{"compound": "orthorhombic Cs₄AuBr₃", "space_group": "Cmmm", "method": "BEEF-vdW", "average electron effective mass [m_e]": 0.65}
{"compound": "tetragonal TiRh₆Al", "space_group": "P4/mmm", "method": "r2SCAN", "colour parameter L*": 86, "CIELAB a* (+ red, − green)": 1, "b* coordinate in CIELAB colour space": 2, "C* (CIELAB color)": 3}
{"compound": "orthorhombic CsBaVS₄", "space_group": "Pnma", "system": "at 300 K", "method": "r2SCAN+rVV10", "κL ∥ a (within one 100 nm grain) [W/(m K)]": 0.41, "lattice contribution to the thermal conductivity along b within one grain of size 100 nm [W/(m K)]": 0.61, "grain-interior phonon thermal conductivity parallel to c at 100 nm grain size [W/(m K)]": 0.47}
{"compound": "orthorhombic LaFeSi₂", "space_group": "Cmcm", "system": "Al on the Si site (5-fold site), 1 in 16", "method": "r2SCAN", "density of states within about 0.4 eV of the Fermi energy [states/eV per atom]": 0.577}
{"compound": "A15 Fe", "space_group": "Pm3̄n", "measured": "Fe (fcc, Fm-3m): ordered moment = 0.7 μB (for Fe, metastable fcc phase)", "method": "r2SCAN", "density of states within about 0.2 eV of the Fermi energy [states/eV per atom]": 0.760, "near-EF spin polarization [%]": -69.71, "maximum spin magnetic moment on a single atom [μB]": 2.768}
{"compound": "tetragonal Bi₂ZnMnO₆", "space_group": "P4mm", "method": "HSE06", "magnitude of the largest Mn magnetic moment within atomic spheres [μB]": 2.46}
{"compound": "hexagonal SrTe", "space_group": "P6₃/mmc", "system": "at 1.5 GPa", "measured": "SrTe (Fm-3m) at ambient pressure: refractive index = 2.408 (at 589 nm)", "method": "r2SCAN", "softest optical mode frequency at q = 0 (negative if unstable) [cm-1]": 85.20, "one-third of the trace of the high-frequency dielectric tensor": 5.378, "mean long-wavelength refractive index": 2.319, "double refraction (ne − no)": 0.014}
{"compound": "cubic NbW", "space_group": "Pm3̄m", "method": "r2SCAN+D3(BJ)", "density of states within about 0.2 eV of the Fermi energy [states/eV per atom]": 0.613, "average Fermi velocity [10⁵ m/s]": 7.943, "direction-averaged Drude plasma frequency [eV]": 8.368, "direction-averaged ρλ [10⁻¹⁶ Ω m²]": 6.740, "energy relative to the Cmmm phase [meV per atom]": 6.37}
{"compound": "orthorhombic Ba₂Ge", "space_group": "Pnma", "method": "r2SCAN", "hydrostatic bulk modulus [GPa]": 23.4}
{"compound": "orthorhombic La₂Au₃Ga₂", "space_group": "Cmcm", "method": "r2SCAN", "bandwidth of hyperbolic dispersion [eV]": 0.00, "average imaginary part of the interband relative permittivity (800–2500 nm)": 40}
{"compound": "BaCu6P4", "space_group": "I4/mmm", "method": "r2SCAN", "shear modulus of elasticity [GPa]": 39.9, "Young's modulus [GPa]": 105, "Poisson's ratio": 0.31, "D_calc [g/cm3]": 6.00, "hydrostatic bulk modulus [GPa]": 91.9, "Ranganathan–Ostoja-Starzewski anisotropy index": 0.29}
{"compound": "triclinic AlVO₃", "space_group": "P1̄", "method": "r2SCAN+U", "main component Vzz of the EFG tensor at Al [×10²¹ V/m²]": 0.65, "Al-site field-gradient asymmetry parameter": 0.37, "magnitude of e²qQ/h at the Al site [MHz]": 2.31, "frequency of the uppermost Al NQR line [MHz]": 0.676, "main component Vzz of the EFG tensor at V [×10²¹ V/m²]": 7.24, "V-site field-gradient asymmetry parameter": 0.64}